DFT results

indium gallium nitride InGaN2 [P3m1] / PET-OMAD-S (machine-learned potential) / volume of the conventional unit cell: 53.74 Å³ / number of formula units Z: 1
Ca2PF [R-3m] / PET-MAD-S 1.6 (machine-learned potential) / volume of the conventional unit cell (hexagonal axes, 12 atoms): 248.9 Å³
yttrium scandium aluminum sulfide Y2ScAlS6 [R3] / optB88-vdW / volume of the conventional unit cell (hexagonal axes, 30 atoms): 650.6 Å³ / volume per atom: 21.69 Å³
niobium titanium chromium nitride NbTiCr2N2 [P4mm] / PET-OMat-S (machine-learned potential) / volume of the conventional unit cell (6 atoms): 65.66 Å³
Hg2SSe [P3m1] / MACE-MPA-0 (machine-learned potential) / volume of the conventional unit cell: 116.3 Å³ / number of atoms in the cell: 4
Ga5N4Sb [I-4m2] / GFN1-xTB (tight binding) (remark: doubtful: it relaxed to a cell whose proportions differ from the given one's by over 8%) / volume of the conventional unit cell (Z = 2): 308.4 Å³
Pd6Au5Cd [P2/m] / MACE-MPA-0 (machine-learned potential) / volume of the conventional unit cell: 202.6 Å³ / number of atoms in the cell: 12
copper manganese antimonide CuMnSb [I-4m2] / DFT (PBE) / volume of the conventional unit cell: 113.1 Å³ / number of formula units Z: 2
Er-Mg compound ErMg2 [P6_3/mmc] / DFT (PBE) / volume of the conventional unit cell: 306.2 Å³ / number of atoms in the cell: 12
PbCu2SiS4 [Ama2] / hybrid DFT (HSE06) / volume of the conventional unit cell (Z = 4): 652.2 Å³ / volume per atom: 20.38 Å³
Ti4Ru5Al [P4/mmm] / PET-OMat-S (machine-learned potential) / volume of the conventional unit cell (Z = 1): 144.2 Å³
V-Ir compound VIr [Pm-3m] / DFT (r2SCAN) / volume of the conventional unit cell: 28.16 Å³ / number of atoms in the cell: 2 / volume per atom: 14.08 Å³
Au-Ga-Sn compound Au8Ga3Sn2 [C2/m] / DFT (PBEsol) / volume of the conventional unit cell: 522.2 Å³ / number of formula units Z: 2 / volume per atom: 20.08 Å³
LaTi2Zn [P4mm] / N12 / volume of the conventional unit cell (4 atoms): 81.81 Å³ / volume per atom: 20.45 Å³
Ag2S (silver sulfide) [Cmcm] / r2SCAN+rVV10 / volume of the conventional unit cell: 232.3 Å³ / number of atoms in the cell: 12
UO2 (uranium dioxide) [Fm-3m] / r2SCAN+D4 / volume of the conventional unit cell: 162.6 Å³ / number of atoms in the cell: 12
chalcopyrite magnesium germanium arsenide / DFT (PBEsol) / volume of the conventional unit cell: 393.6 Å³ / number of formula units Z: 4 / volume per atom: 24.60 Å³
In2Ga3P4As [Cm] / GFN1-xTB (tight binding) / volume of the conventional unit cell: 475.6 Å³ / number of formula units Z: 2
Mn-Fe-Al compound Mn2FeAl [P4/mmm] / AM05 / volume of the conventional unit cell (Z = 1): 46.11 Å³
NiO [P4/nmm] / DFT (LDA) / volume of the conventional unit cell (4 atoms): 37.65 Å³
BeSiBi2 [I-42d] / PET-OMAD-S (machine-learned potential) / volume of the conventional unit cell (Z = 4): 427.6 Å³
BaCu3GaS4 [P3221] / DFT (r2SCAN) / volume of the conventional unit cell: 536.8 Å³ / number of atoms in the cell: 27
cadmium zinc sulfide CdZnS2 [P3m1] / Stillinger-Weber (force field) / volume of the conventional unit cell (4 atoms): 88.64 Å³
matlockite-type BaFCl [P4/nmm] / DFT (r2SCAN) / volume of the conventional unit cell: 139.9 Å³ / number of formula units Z: 2
NaAuO2 (sodium aurate) [C2/m] / optPBE-vdW / volume of the conventional unit cell (8 atoms): 111.3 Å³
YGa2N3 [P-3m1] / DFT (PBE) / volume of the conventional unit cell (6 atoms): 68.52 Å³
Ti3Ge2Si4 [C222] / DFT (PBEsol) / volume of the conventional unit cell: 258.6 Å³ / number of formula units Z: 2
SnCN2 [R-3m] / DFT (PBEsol) / volume of the conventional unit cell (hexagonal axes, 12 atoms): 189.4 Å³
CrB-type yttrium monosilicide [Cmcm] / r2SCAN+rVV10 / volume of the conventional unit cell: 172.6 Å³ / number of atoms in the cell: 8
CuSiP2 [Ima2] / SG4 / volume of the conventional unit cell: 554.8 Å³ / number of formula units Z: 8
Rh-Pt-In-Sn compound Rh2Pt4In7Sn [Pm] / DFT (PBEsol) / volume of the conventional unit cell: 287.1 Å³ / number of formula units Z: 1
sodium yttrium neptunium selenide Na3Y2NpSe6 [C2/m] / r2SCAN+rVV10 / volume of the conventional unit cell (24 atoms): 615.6 Å³